At the r²SCAN level, KB₄O₆F (R3, #146) shows a net magnetic moment of 0.00 μB/atom.

At the r²SCAN level, SrGe₂O (P6₃mc, #186) shows a net magnetic moment of 0.00 μB/atom.

At the r2SCAN+rVV10 level, Na₂HgS₂ (Pnnm, #58) shows a net magnetic moment of 0.00 μB/atom.

At the r²SCAN level, LuRhIn₅ (P4/mmm, #123) shows a net magnetic moment of 0.00 μB/atom.

According to r2SCAN+U, CrWO₄ (Cmmm, #65) has a net magnetic moment of 0.00 μB/atom.

At the HSE06 level, Nb₃As₂Se₅ (I4mm, #107) shows a net magnetic moment of 0.00 μB/atom.

At the HSEsol level, KAu₃S₂ (P2₁3, #198) shows a net magnetic moment of 0.00 μB/atom.

At the r2SCAN+rVV10 level, Zr₃TlN (Pm3̄m, #221) shows a net magnetic moment of 0.00 μB/atom.

At the PBEsol level, LaAuSe₂ (P2/c, #13) shows a net magnetic moment of 0.00 μB/atom.

According to r²SCAN, La₂NiCrO₆ (P1̄, #2) has a net magnetic moment of 0.40 μB/atom.

According to r²SCAN, Li₂CaYbBi₂ (P3̄m1, #164) has a net magnetic moment of 0.00 μB/atom.

At the HSE06 level, tetragonal barium carbodiimide shows a net magnetic moment of 0.00 μB/atom.

At the LDA level, LiSr₂AuSb₂ (P6̄m2, #187) shows a net magnetic moment of 0.00 μB/atom.

At the r²SCAN level, RbBe₂PS (Amm2, #38) shows a net magnetic moment of 0.00 μB/atom.

At the r²SCAN level, ThRhPtSi (Cmcm, #63) shows a net magnetic moment of 0.00 μB/atom.

According to HSE06, magnesium nitride chloride (R3̄m, #166) has a net magnetic moment of 0.00 μB/atom.

According to r2SCAN+rVV10, CdP₂H₆I₂ (Imma, #74) has a net magnetic moment of 0.00 μB/atom.

According to r²SCAN, Li₂ScAlO₄ (I4̄m2, #119) has a net magnetic moment of 0.00 μB/atom.

At the r²SCAN level, W₂TcAlSi₅ (Fmm2, #42) shows a net magnetic moment of 0.00 μB/atom.

According to r²SCAN, BaPt₂B₂ (Fddd, #70) has a net magnetic moment of 0.00 μB/atom.

According to HSE06, Na₃AgO₂ (Ibam, #72) has a net magnetic moment of 0.00 μB/atom.

According to r²SCAN, CaThNi₄ (P6/mmm, #191) (remark: the magnetic order is undecided) has a net magnetic moment of 0.00 μB/atom.

At the r²SCAN level, thallous selenite (P3̄m1, #164) shows a net magnetic moment of 0.00 μB/atom.

At the r2SCAN+rVV10 level, SrIrAs (P2₁3, #198) shows a net magnetic moment of 0.00 μB/atom.